InTaVO6 [C2/c] was studied in r2SCAN+U, where its hull distance equals 55 meV per atom, its calculated density equals 7.11 g/cm^3 and its formation energy with SOC equals -2.585 eV atom⁻¹.

Ir2TiGe [I4/mmm, No. 139] was studied in DFT-r2SCAN, where its free-carrier plasma frequency equals 3.13 eV, its Fermi velocity v_F (rms) equals 6.24 ×10⁵ m/s, its resistivity–mean free path product (ρλ) equals 34.6 ×10⁻¹⁶ Ω m², its lowest plasma frequency ω_p equals 2.19 eV, its largest principal plasma frequency equals 4.45 eV and its product of resistivity and electron mean free path along the most favourable axis equals 18.2 ×10⁻¹⁶ Ω m².

Within ensemble Monte Carlo (on r2SCAN's valleys corrected by HSE06), spinel MgSc2S4 is found to have a drop in electron drift velocity from its peak to its value at twice the peak field of 19 %, an electron peak velocity v_peak of 1.056 10⁷ cm/s, a field required for 90% of maximum electron velocity of 280 kV/cm, an electron mobility parallel to the electric field (Monte Carlo) of 83 cm²/(V s), an average electron energy at 100 kV/cm of 0.056 eV and a mean electron velocity over the first 50 nm of travel (E = 100 kV/cm) of 0.54 10⁷ cm/s.

Within DFT-PBEsol, a (111) slab of In8GeO8 [Fm-3m, No. 225] is found to have a specific surface energy of 0.48 J/m².

LiInGeO4 [Pnma, No. 62] (at a temperature of 300 K) was studied in DFT-r2SCAN, where its frequency at 50% cumulative lattice thermal conductivity equals 53 cm^-1 and its frequency at 90% cumulative lattice thermal conductivity equals 135 cm^-1.

Hf2CoAl8 [P4/mmm, No. 123] was studied in DFT-r2SCAN, where its ε_1 at 633 nm equals -0.80 and its imaginary permittivity ε″ at 633 nm equals 18.

The neutral Y vacancy (V_Y) in Y4C7 [P21/c, No. 14] (Wyckoff position 4e at (0.13, 0.2, 0.79), Y-rich limit) was studied in DFT-r2SCAN, where its defect formation enthalpy ΔH_f equals 5.09 eV.

Antisite Ge on the Cu sublattice (Ge_Cu) in stannite Cu2CdGeSe4 (at the allowed chemical potentials that minimize its formation energy) was studied in r2SCAN with HSE06 band edges (remark: further charges may be stable), where its midgap formation energy equals 1.29 eV.

Within r2SCAN+rVV10, Ba2CaIn2P4 [C2/m, No. 12] is found to have a hull distance of 12 meV per atom, an atomization energy per atom of 3.92 eV atom⁻¹ and a calculated density of 4.60 g/cm^3.

HfMo4 [C2/m, No. 12] was studied in DFT-r2SCAN, where its free-carrier plasma frequency equals 6.30 eV, its Fermi velocity v_F (rms) equals 6.92 ×10⁵ m/s, its resistivity–mean free path product (ρλ) equals 9.15 ×10⁻¹⁶ Ω m², its lowest plasma frequency ω_p equals 5.57 eV, its largest principal plasma frequency equals 7.26 eV and its product of resistivity and electron mean free path along the most favourable axis equals 7.03 ×10⁻¹⁶ Ω m².

TaCoAl2 [P4/mmm, No. 123] was studied in DFT-r2SCAN, where its logarithmic derivative of the magnetic moment with respect to volume equals 3.37 and its bulk modulus equals 169 GPa.

Holes in Sr3Te2S [P-3m1] was studied in HSE06 with spin–orbit coupling, where its (S²σ/τ)_max at T = 300 K equals 2.8 ×10¹⁰ W/(m K² s), its (S²σ/τ)_max at T = 600 K equals 7.2 ×10¹⁰ W/(m K² s) and its (S²σ/τ)_max at T = 900 K equals 13 ×10¹⁰ W/(m K² s).

Within DFT-r2SCAN, FePd2PtNi4 [Pmmm, No. 47] (lattice parameters set to FeCo2PtNi4 values) is found to have a bulk elastic modulus of 317 GPa.

MgRh6Al5 [Immm, No. 71] was studied in DFT-r2SCAN, where its cell volume per atom equals 13.4 Å³/atom.

Within r2SCAN+U, CaNiTi2O6 [C2/c, No. 15] is found to have an absolute value of eQV_zz/h at the nickel nucleus of 8.69 MHz, a maximum nickel nuclear quadrupole resonance (NQR) frequency of 4.43 MHz, a main component V_zz of the EFG tensor at Ti of -6.01 ×10²¹ V/m², a quadrupole asymmetry parameter for titanium of 0.41, an absolute value of eQV_zz/h at the titanium nucleus of 35.9 MHz and a maximum titanium nuclear quadrupole resonance (NQR) frequency of 7.56 MHz.

A (11-20) slab of HgZn3S3Se [R3m, No. 160] (film thickness 9.8 Å) was studied in HISS, where its computed band gap E_g equals 2.89 eV.